Computed values

Q: What does r²SCAN give for Lu(SeO3)Cl [Pnma] (at 600 K)?
A: The median free path (heat carriers) is 8.7 nm, the median speed (heat carriers) is 2.2 km/s and the median lifetime (heat carriers) is 3.2 ps.

Q: What does r2SCAN+rVV10 give for C10H10Br4 [P21/c, monoclinic]?
A: The electron mass (along b) is 0.36 m_e, the electron mass (along c) is 5.4 m_e and the electron mass (normal to the bc plane) is 18 m_e.

Q: What does r²SCAN give for bismuth arsenate [P21/c, monoclinic] (at 300 K)?
A: The lattice thermal conductivity is 1.3 W/(m K), the isotopically pure lattice thermal conductivity is 1.3 W/(m K), the lattice thermal conductivity in 100 nm grains is 1.2 W/(m K), the lattice thermal diffusivity is 0.58 mm²/s, the isochoric heat capacity is 2.34 MJ/(m³ K) and the heat capacity weighted anharmonic linewidth percent of frequency is 4.5.

Q: What does r2SCAN+rVV10 give for C18H14Cl2N2Pd [C2/c]?
A: The hole mass (along c) is 6.7 m_e.

Task: estimate the r2SCAN+rVV10 result for a (1110)-oriented ordered Hg0.4Cd0.4Zn0.2Te surface [I-4m2, tetragonal] (Hg2Cd2ZnTe5 termination above Hg2Cd2ZnTe5).
Answer: outer atoms move out from slab middle (Cd) -0.59 Å, outer atoms move out from slab middle (Hg) -0.56 Å and outer atoms move out from slab middle (Zn) -0.68 Å

Q: What does HSE06 + spin-orbit coupling give for hexagonal zinc indium sulfide [P-3m1, trigonal]?
A: The undoped Seebeck coefficient (600 K) is -676 μV/K and the undoped Seebeck coefficient (900 K) is -438 μV/K.

Q: What does LDA give for Be4SeO7 [F-43m, cubic]?
A: The formation energy is -2.24 eV/atom.

Task: estimate the MACE-MPA-0 (machine-learned potential) result for molybdenum diarsenide [C2/m, monoclinic] (+4.5% uniaxial strain along [001]).
Answer: lowest optical phonon at the zone centre (negative if imaginary) 126.5 cm⁻¹